First-principles data

| Formula | Space group | Case | measured | Functional | Remark | Result |
|---|---|---|---|---|---|---|
| cubic intermetallic WRu₂Ag | Fm3̄m | - | - | DFT (PBE) | - | volume per atom 15 Å3/atom |
| FeGe2 | I4/mcm | (101) surface, 9.4 Å film | - | DFT (PBE) | not the ground state; doubtful: it includes the strain energy of another functional's geometry | E_surf 1.0 J m-2 |
| InTi2Si2N5 | R-3m | - | - | r2SCAN+rVV10 | - | minimum ħω_p over polarizations 0.55 eV; solar absorptivity of a planar surface 39 %; plasmonic quality factor −ε_1/ε_2 at 633 nm 0.92; 633 nm reflectivity 64 % |
| TiNb | Pm-3m | - | - | PBEsol+SOC | - | electronic density of states near the Fermi level (within about 0.2 eV) 1.914 states/eV per atom; average v_F 3.892 10⁵ m/s |
| orthorhombic yttrium oxysulfide | Immm | - | - | r2SCAN meta-GGA | - | net magnetization 0.0 μB/atom |
| rhombohedral carbon | R3̄m | freestanding sheet, thickness of 3 layers | - | DFT-LDA | - | cleavage energy 0.2 J m-2 |
| rhombohedral lithium hexafluorophosphate | R3̄ | - | - | PET-OMAD-S (machine-learned potential) | - | Hill shear modulus 16.93 GPa; E_VRH 38.59 GPa; elastic stiffness constant C11 34.52 GPa; elastic stiffness constant C12 -1.02 GPa; elastic stiffness constant C13 13.01 GPa; elastic stiffness constant C33 54.37 GPa |
| CsCl-type nickel monoaluminide | - | - | band gap 0 eV (CsCl structure, metallic, no gap) | r2SCAN meta-GGA | - | calculated electronic band gap 0.0 eV |